compound & space group & system & functional & result \\
\hline
tetragonal In$_2$AlSe$_4$ & #82 & (001) biaxial strain, ε = -0.75% & DFT-PBEsol & N(E) within ~0.2 eV of E$_F$ 0.331 states/eV per atom; energy difference ΔE with respect to the unstrained lattice 0.179 meV atom⁻¹; average in-plane stress (tensile positive) -0.128 GPa \\
tetragonal LaScAg$_2$ & #123 & - & DFT-r2SCAN & average Bader volume of La 24.9 Å³; average Bader volume of Sc 12.2 Å³; average Bader volume of Ag 28.1 Å³ \\